{"formula": "CrFe2Ni9", "sg": "P4/mmm, no. 123", "xc": "OFR2", "net magnetic moment [μB/formula unit]": 12.83}
{"formula": "ZnInTe", "sg": "Pmm2", "xc": "r²SCAN+rVV10", "total spin moment per formula unit [μB]": 0.00}
{"formula": "hübnerite (MnWO4)", "xc": "revTPSS", "remark": "in its own antiferromagnetic order", "magnetic moment per formula unit [μB]": 0.00}
{"formula": "Y4ScIn3(AsO4)8", "sg": "I-42m, no. 121", "xc": "B3LYP", "total spin moment [μB per formula unit]": 0.00}
{"formula": "PdPbSn", "sg": "Cmce, no. 64", "xc": "DFT (r2SCAN)", "total spin moment [μB/formula unit]": 0.00}
{"formula": "LuNi2TaO6", "sg": "R3, no. 146", "xc": "DFT (r2SCAN)", "total magnetic moment [μB/formula unit]": 0.00}
{"formula": "BeSnAs2", "sg": "P-4m2", "xc": "DFT (r2SCAN)", "magnetic moment [μB/formula unit]": 0.00}
{"formula": "BiCrO3", "sg": "C2/c, no. 15", "xc": "r²SCAN+rVV10", "net magnetic moment [μB/formula unit]": 0.00}
{"formula": "Cs3PaSe3", "sg": "C2/m", "xc": "r²SCAN+rVV10", "magnetic moment per formula unit [μB]": 1.00}
{"formula": "TiLiAu", "sg": "I4mm, no. 107", "xc": "DFT-LDA", "remark": "not the ground state", "magnetic moment [μB per formula unit]": 0.00}
{"formula": "Hf2VSnSe8", "sg": "P-3m1", "xc": "DFT-LDA", "remark": "another spin order may be lower", "magnetic moment [μB per formula unit]": 1.11}
{"formula": "Fe2Ni9Ge", "sg": "P4/mmm", "xc": "PBEsol+SOC", "remark": "another spin order may be lower", "total magnetic moment [μB/formula unit]": 10.05}
{"formula": "Ti5Ta4Sn4C6", "sg": "P3m1, no. 156", "xc": "DFT (PBEsol)", "net magnetic moment [μB/formula unit]": 0.00}
{"formula": "RhSbSe", "sg": "P2_13, no. 198", "xc": "r²SCAN+rVV10", "net moment [μB/formula unit]": 0.00}
{"formula": "Ta24W7Ge", "sg": "Fm-3m", "xc": "DFT (r2SCAN)", "total magnetic moment [μB/formula unit]": 0.00}
{"formula": "Sb2C6AsF9", "sg": "Pm, no. 6", "xc": "r²SCAN+rVV10", "net magnetic moment [μB per formula unit]": 0.00}